Calculated properties

r²SCAN predicts that CaNi4Si2 in P4_2/mnm has an energy above hull of 41 meV/atom, a cohesive energy of 4.80 eV/atom, a states at Fermi level of 0.51 per eV per atom, an unenhanced Sommerfeld coefficient of 8.40 mJ/(mol K²) and a density of 5.95 g/cm³. PBEsol+DMFT predicts that Ca2TcO4 in I4/mmm has an electronic heat capacity coefficient γ of 13.447 mJ/(mol K²).